carbon-doped hBN (C replacing B at (0,0), (1,1), (2,1) and N at (0,0), (1,0), (2,0)) subjected to (+2, 0)% strain
functional: r²SCAN Berry phase and orbital centroids
Stark-effect dipole moment change: 1.73 D